{"formula": "ZnAu2O4", "sg": "No. 88", "case": "n-type conduction", "xc": "r²SCAN+SOC", "remark": "The undoped crystal's own electrons and holes change the coefficient by 10 μV/K or more up to 10¹⁸ per cm³ at 900 K, and the second set's often at heavier doping and lower temperature too. Those values hang on the gap, and on giving electrons and holes the same relaxation time. r2SCAN usually makes a gap too narrow. HSE06 gives these bands a gap of 2.74 eV", "Seebeck coefficient (1e+18 cm⁻³ doping, 300 K) [μV K⁻¹]": -710, "Seebeck coefficient (1e+19 cm⁻³ doping, 300 K) [μV K⁻¹]": -512, "Seebeck coefficient (1e+20 cm⁻³ doping, 300 K) [μV K⁻¹]": -316, "Seebeck coefficient (1e+21 cm⁻³ doping, 300 K) [μV K⁻¹]": -138}
{"formula": "BaVO2(PO4)", "sg": "No. 14", "case": "n-type conduction", "xc": "HSE06+SOC", "remark": "The electrons are so heavy that they may hop rather than move in bands, which the calculation assumes", "Seebeck coefficient (1e+18 cm⁻³ doping, 300 K) [μV K⁻¹]": -721, "Seebeck coefficient (1e+19 cm⁻³ doping, 300 K) [μV K⁻¹]": -523, "Seebeck coefficient (1e+20 cm⁻³ doping, 300 K) [μV K⁻¹]": -325, "Seebeck coefficient (1e+21 cm⁻³ doping, 300 K) [μV K⁻¹]": -130}
{"formula": "Cs2PtF6", "sg": "No. 164", "case": "p-type conduction", "xc": "r²SCAN+SOC", "remark": "The holes are so heavy that they may hop rather than move in bands, which the calculation assumes", "Seebeck coefficient (1e+18 cm⁻³ doping, 300 K) [μV K⁻¹]": 804, "Seebeck coefficient (1e+19 cm⁻³ doping, 300 K) [μV K⁻¹]": 606, "Seebeck coefficient (1e+20 cm⁻³ doping, 300 K) [μV K⁻¹]": 406, "Seebeck coefficient (1e+21 cm⁻³ doping, 300 K) [μV K⁻¹]": 202}
{"formula": "Y2Zr8O19", "sg": "P-4m2", "case": "electrons", "xc": "r²SCAN+SOC", "Seebeck coefficient (1e+18 cm⁻³ doping, 300 K) [μV K⁻¹]": -440, "Seebeck coefficient (1e+19 cm⁻³ doping, 300 K) [μV K⁻¹]": -242, "Seebeck coefficient (1e+20 cm⁻³ doping, 300 K) [μV K⁻¹]": -63}
{"formula": "LiBa2GaS4", "sg": "No. 11", "case": "p-type conduction", "xc": "HSE06+SOC", "Seebeck coefficient (1e+18 cm⁻³ doping, 300 K) [μV K⁻¹]": 534, "Seebeck coefficient (1e+19 cm⁻³ doping, 300 K) [μV K⁻¹]": 338, "Seebeck coefficient (1e+20 cm⁻³ doping, 300 K) [μV K⁻¹]": 158, "Seebeck coefficient (1e+21 cm⁻³ doping, 300 K) [μV K⁻¹]": 35}
{"formula": "Ba3Si2P4", "sg": "No. 15", "case": "p-type conduction", "xc": "HSE06+SOC", "Seebeck coefficient (1e+18 cm⁻³ doping, 300 K) [μV K⁻¹]": 566, "Seebeck coefficient (1e+19 cm⁻³ doping, 300 K) [μV K⁻¹]": 370, "Seebeck coefficient (1e+20 cm⁻³ doping, 300 K) [μV K⁻¹]": 185, "Seebeck coefficient (1e+21 cm⁻³ doping, 300 K) [μV K⁻¹]": 51}
{"formula": "K2SbF5", "sg": "No. 63", "case": "p-type conduction", "xc": "HSE06+SOC", "remark": "The holes are so heavy that they may hop rather than move in bands, which the calculation assumes", "Seebeck coefficient (1e+18 cm⁻³ doping, 300 K) [μV K⁻¹]": 750, "Seebeck coefficient (1e+19 cm⁻³ doping, 300 K) [μV K⁻¹]": 551, "Seebeck coefficient (1e+20 cm⁻³ doping, 300 K) [μV K⁻¹]": 353, "Seebeck coefficient (1e+21 cm⁻³ doping, 300 K) [μV K⁻¹]": 154}
{"formula": "Mg5ZnO6", "sg": "No. 12", "case": "p-type conduction", "xc": "HSE06+SOC", "Seebeck coefficient (1e+18 cm⁻³ doping, 300 K) [μV K⁻¹]": 574, "Seebeck coefficient (1e+19 cm⁻³ doping, 300 K) [μV K⁻¹]": 377, "Seebeck coefficient (1e+20 cm⁻³ doping, 300 K) [μV K⁻¹]": 190, "Seebeck coefficient (1e+21 cm⁻³ doping, 300 K) [μV K⁻¹]": 76}
{"formula": "BaY2ZnO5", "sg": "No. 62", "case": "n-type conduction", "xc": "HSE06+SOC", "Seebeck coefficient (1e+18 cm⁻³ doping, 300 K) [μV K⁻¹]": -518, "Seebeck coefficient (1e+19 cm⁻³ doping, 300 K) [μV K⁻¹]": -325, "Seebeck coefficient (1e+20 cm⁻³ doping, 300 K) [μV K⁻¹]": -164, "Seebeck coefficient (1e+21 cm⁻³ doping, 300 K) [μV K⁻¹]": -39}
{"formula": "Th3N4", "sg": "No. 166", "case": "p-type conduction", "xc": "HSE06+SOC", "Seebeck coefficient (1e+18 cm⁻³ doping, 300 K) [μV K⁻¹]": 626, "Seebeck coefficient (1e+19 cm⁻³ doping, 300 K) [μV K⁻¹]": 428, "Seebeck coefficient (1e+20 cm⁻³ doping, 300 K) [μV K⁻¹]": 230, "Seebeck coefficient (1e+21 cm⁻³ doping, 300 K) [μV K⁻¹]": 54}
{"formula": "CdBeTe2", "sg": "No. 122", "case": "n-type conduction", "xc": "r²SCAN+SOC", "Seebeck coefficient (1e+18 cm⁻³ doping, 300 K) [μV K⁻¹]": -453, "Seebeck coefficient (1e+19 cm⁻³ doping, 300 K) [μV K⁻¹]": -261, "Seebeck coefficient (1e+20 cm⁻³ doping, 300 K) [μV K⁻¹]": -117, "Seebeck coefficient (1e+21 cm⁻³ doping, 300 K) [μV K⁻¹]": -49}
{"formula": "Ca2MgAs2", "sg": "Cmc21", "case": "holes", "xc": "r²SCAN+SOC", "Seebeck coefficient (1e+18 cm⁻³ doping, 300 K) [μV K⁻¹]": 480, "Seebeck coefficient (1e+19 cm⁻³ doping, 300 K) [μV K⁻¹]": 288, "Seebeck coefficient (1e+20 cm⁻³ doping, 300 K) [μV K⁻¹]": 131, "Seebeck coefficient (1e+21 cm⁻³ doping, 300 K) [μV K⁻¹]": 48}